Calculated properties

crystal; space group; functional; result
CoIr5; C2/m; r2SCAN; "E_hull 16 meV atom⁻¹; energy of cohesion 6.71 eV/atom; N(EF) 0.89 per eV per atom; unrenormalized Sommerfeld coefficient γ0 12.54 mJ/(mol K²); theoretical density 20.5 g/cc; E_form (SOC) 0.008 eV/atom"
AgSBr; C2/m; r2SCAN+rVV10; "E_hull 53 meV atom⁻¹; energy of cohesion 2.81 eV/atom; N(EF) 0.34 per eV per atom; unrenormalized Sommerfeld coefficient γ0 2.40 mJ/(mol K²); theoretical density 5.10 g/cc"
Zr11Ni4Au9; Cmmm; r2SCAN; "E_hull 9 meV atom⁻¹; energy of cohesion 5.25 eV/atom; N(EF) 0.50 per eV per atom; unrenormalized Sommerfeld coefficient γ0 28.3 mJ/(mol K²); theoretical density 11.35 g/cc; E_form (SOC) -0.611 eV/atom"
BaSrNi4Ge2; P-6m2; r2SCAN; "E_hull 21 meV atom⁻¹; energy of cohesion 4.17 eV/atom; N(EF) 0.63 per eV per atom; unrenormalized Sommerfeld coefficient γ0 11.92 mJ/(mol K²); theoretical density 6.35 g/cc"
Rh2SnP; P21/c; r2SCAN; "E_hull 0.0 meV atom⁻¹; energy of cohesion 5.08 eV/atom; N(EF) 0.18 per eV per atom; unrenormalized Sommerfeld coefficient γ0 1.72 mJ/(mol K²); theoretical density 9.29 g/cc; E_form (SOC) -0.694 eV/atom"
La2RuIrP2O2; P-4m2; r2SCAN; "E_hull 0.0 meV atom⁻¹; energy of cohesion 6.47 eV/atom; N(EF) 0.15 per eV per atom; unrenormalized Sommerfeld coefficient γ0 2.80 mJ/(mol K²); theoretical density 7.94 g/cc; E_form (SOC) -2.251 eV/atom"
Ta12Sn3Bi; Pmmm; r2SCAN; "E_hull 66 meV atom⁻¹; energy of cohesion 6.74 eV/atom; N(EF) 0.97 per eV per atom; unrenormalized Sommerfeld coefficient γ0 36.5 mJ/(mol K²); theoretical density 15.2 g/cc; E_form (SOC) -0.018 eV/atom"
Nb3MoTe8; Pm; r2SCAN+rVV10; "E_hull 10 meV atom⁻¹; energy of cohesion 4.34 eV/atom; N(EF) 0.23 per eV per atom; unrenormalized Sommerfeld coefficient γ0 6.5 mJ/(mol K²); theoretical density 7.19 g/cc; E_form (SOC) -0.472 eV/atom"
MgFeZn; Imma; r2SCAN; "E_hull 94 meV atom⁻¹; energy of cohesion 2.60 eV/atom; N(EF) 0.47 per eV per atom; unrenormalized Sommerfeld coefficient γ0 3.30 mJ/(mol K²); theoretical density 5.24 g/cc"
Th2Al7; Pbam; r2SCAN; "E_hull 20 meV atom⁻¹; energy of cohesion 4.48 eV/atom; N(EF) 0.38 per eV per atom; unrenormalized Sommerfeld coefficient γ0 8.10 mJ/(mol K²); theoretical density 5.83 g/cc; E_form (SOC) -0.365 eV/atom"
LuNi4B; P6/mmm; r2SCAN; "E_hull 0.0 meV atom⁻¹; energy of cohesion 5.34 eV/atom; N(EF) 0.39 per eV per atom; unrenormalized Sommerfeld coefficient γ0 5.46 mJ/(mol K²); theoretical density 9.85 g/cc"
VFeRh4Zn2; P4/mmm; r2SCAN; "E_hull 0.0 meV atom⁻¹; energy of cohesion 4.72 eV/atom; N(EF) 0.21 per eV per atom; unrenormalized Sommerfeld coefficient γ0 4.00 mJ/(mol K²); theoretical density 10.13 g/cc"
Ti8InSb2; C2/m; r2SCAN; "E_hull 54 meV atom⁻¹; energy of cohesion 4.42 eV/atom; N(EF) 0.56 per eV per atom; unrenormalized Sommerfeld coefficient γ0 14.4 mJ/(mol K²); theoretical density 6.01 g/cc; E_form (SOC) -0.331 eV/atom"
RhNb3Se6; P6322; r2SCAN; "E_hull 26 meV atom⁻¹; energy of cohesion 4.91 eV/atom; N(EF) 0.45 per eV per atom; unrenormalized Sommerfeld coefficient γ0 10.5 mJ/(mol K²); theoretical density 7.13 g/cc"
Mg2NiRh; Fm-3m; r2SCAN; "E_hull 21 meV atom⁻¹; energy of cohesion 3.70 eV/atom; N(EF) 0.43 per eV per atom; unrenormalized Sommerfeld coefficient γ0 4.08 mJ/(mol K²); theoretical density 6.15 g/cc"
Sr6PdAu3; P21/m; r2SCAN; "E_hull 58 meV atom⁻¹; energy of cohesion 3.11 eV/atom; N(EF) 0.67 per eV per atom; unrenormalized Sommerfeld coefficient γ0 15.8 mJ/(mol K²); theoretical density 5.90 g/cc; E_form (SOC) -0.595 eV/atom"